First-principles data

* InTa2S4 in Cm: r2SCAN unit cell volume 310.2 Å³, number of atoms in the cell 14
* Zr3Pb in P63/mmc: LDA volume of the unit cell (8 atoms) 172.4 Å³